compound & space group & theory & result \\
\hline
VNi3Si2 & P-6m2 & PET-OMat-S (machine-learned potential) & unit cell volume (Z = 1) 70.39 Å³ \\
ordered Hg$_{0.8}$Zn$_{0.2}$S & I$\bar{4}$m2, no. 119 & r²SCAN+rVV10 & unit cell volume 484.3 Å³; number of atoms in the cell 20 \\
InAgAuCo & I$\bar{4}$m2, no. 119 & DFT (PBEsol) & unit cell volume (8 atoms) 128.3 Å³; volume per atom 16.03 Å³ \\
Zn$_2$Ru$_4$ZrGe & P4/mmm, no. 123 & rSCAN & unit cell volume 115.0 Å³; number of atoms in the cell 8 \\
SnZnSe2 & P63mc & DFT-LDA & unit cell volume 198.3 Å³; number of formula units Z 2; volume per atom 24.79 Å³ \\
CuAl$_2$GeO$_5$ & P3m1, no. 156 & rev-vdW-DF2 & unit cell volume 93.51 Å³; number of atoms in the cell 9 \\
NiAs-type AlAs & - & OFR2 & unit cell volume (4 atoms) 72.06 Å³ \\
Sn$_2$STe & P4/mmm, no. 123 & SCAN+rVV10 & unit cell volume 112.4 Å³; number of formula units Z 1 \\
Pd8Ta3Si & P-6m2 & SevenNet-0 (machine-learned potential) & unit cell volume (Z = 1) 188.4 Å³ \\
Bi$_2$IrSe$_5$ & C2/m & HSE06+D3 & unit cell volume 776.3 Å³; number of formula units Z 4 \\
chalcopyrite SnZnSb$_2$ & - & DFT (PBE) & unit cell volume (16 atoms) 523.4 Å³; volume per atom 32.71 Å³ \\
NaCe2(PO4)3 & Cc & r2SCAN meta-GGA & unit cell volume (72 atoms) 913.0 Å³ \\
PtOsCaSi$_2$ & I$\bar{4}$m2, no. 119 & DFT (PBEsol) & unit cell volume 167.1 Å³; number of formula units Z 2 \\
GdKSiO$_4$ & Pnma, no. 62 & r2SCAN meta-GGA & unit cell volume 416.1 Å³; number of atoms in the cell 28; volume per atom 14.86 Å³ \\
Ti4MoCo & P3m1 & r2SCAN meta-GGA & unit cell volume (Z = 1) 92.22 Å³; volume per atom 15.37 Å³ \\
LiHfSe2 & P-3m1 & PET-OMAD-S (machine-learned potential) & unit cell volume (4 atoms) 76.33 Å³; volume per atom 19.08 Å³ \\
Pb$_2$SrBaO$_6$ & Imm2, no. 44 & DFT (PBEsol) & unit cell volume 306.7 Å³; number of formula units Z 2 \\
Cd2HgSTe2 & P3m1 & MS-PBEl & unit cell volume (Z = 1) 192.8 Å³ \\
CrCsCl$_3$ & C2/c, no. 15 & DFT (PBE) & unit cell volume 603.4 Å³; number of formula units Z 4; volume per atom 30.17 Å³ \\
DyRhIn5 & P4/mmm & r2SCAN meta-GGA & unit cell volume 159.3 Å³; number of formula units Z 1 \\
K$_2$BrCl & P4/mmm, no. 123 & DFT (PBEsol) & unit cell volume 131.6 Å³; number of formula units Z 1 \\
Ga$_3$IrY$_2$ & Cm, no. 8 & PET-OMAD-S (machine-learned potential) & unit cell volume 229.8 Å³; number of atoms in the cell 12 \\
InBaNaP$_2$ & P$\bar{4}$m2, no. 115 & DFT (PBEsol) & unit cell volume (Z = 1) 166.5 Å³; volume per atom 33.31 Å³ \\
1T-PtS$_2$ & - & r²SCAN+D3(BJ)-ATM & unit cell volume 56.90 Å³; number of atoms in the cell 3 \\